{"compound": "intermetallic Zr3ScAg4", "space_group": "No. 107", "method": "MACE-MPA-0 (machine-learned potential)", "unit-cell volume (Z = 2) [Å³]": 321.3}
{"compound": "CaZnOSe", "space_group": "No. 186", "method": "HSE06", "volume of the conventional unit cell (Z = 2) [Å³]": 151.3}
{"compound": "ordered W0.5Mo0.5N", "space_group": "No. 156", "method": "PET-MAD-S 1.6 (machine-learned potential)", "unit cell volume (4 atoms) [Å³]": 47.36}
{"compound": "ThCo2B2 (thorium cobalt boride)", "space_group": "No. 139", "method": "PBE", "unit cell volume (10 atoms) [Å³]": 126.8}
{"compound": "vasilite (Pd16S7)", "method": "r2SCAN", "unit cell volume (Z = 2) [Å³]": 725.9}
{"compound": "CsBaBiCl6 (cesium barium bismuth chloride)", "space_group": "No. 163", "method": "r²SCAN+rVV10", "cell volume [Å³]": 691.9, "number of formula units Z": 2, "volume per atom [Å³]": 38.44}
{"compound": "ordered PbHf0.5Zr0.5O3", "space_group": "No. 44", "method": "MACE-MPA-0 (machine-learned potential)", "unit cell volume [Å³]": 320.0, "number of atoms in the cell": 20}
{"compound": "ordered ZnS0.5Te0.5", "space_group": "No. 5", "method": "Stillinger-Weber (force field)", "cell volume (8 atoms) [Å³]": 193.8}
{"compound": "Ag5Pd3", "space_group": "I4/mmm", "method": "PET-OMat-S (machine-learned potential)", "unit cell volume (Z = 2) [Å³]": 268.3}
{"compound": "AgCrS2 (silver chromium sulfide)", "space_group": "No. 164", "method": "PBEsol", "unit-cell volume [Å³]": 65.70, "number of atoms in the cell": 4}
{"compound": "rock salt AlP", "space_group": "No. 225", "method": "PBEsol", "unit-cell volume (8 atoms) [Å³]": 127.7, "volume per atom [Å³]": 15.96}
{"compound": "Zn3S2Se", "space_group": "No. 8", "method": "PBEsol", "unit cell volume [Å³]": 486.5, "number of formula units Z": 4}
{"compound": "GaHfSbO6", "space_group": "No. 102", "method": "r2SCAN", "unit cell volume (18 atoms) [Å³]": 205.0, "volume per atom [Å³]": 11.39}
{"compound": "AlTe (aluminum telluride)", "space_group": "No. 194", "method": "PBEsol", "unit cell volume [Å³]": 195.1, "number of atoms in the cell": 8}
{"compound": "Hf2CCl2", "space_group": "No. 164", "method": "r2SCAN", "unit cell volume (5 atoms) [Å³]": 92.20, "volume per atom [Å³]": 18.44}
{"compound": "cubic Laves phase ThRu2", "method": "CHGNet 0.3.0 (machine-learned potential)", "cell volume [Å³]": 450.7, "number of atoms in the cell": 24}